Computed values

Task: estimate the HSE result for LiTaN₂ in C2/c.
Answer: calculated band-gap energy 1.72 eV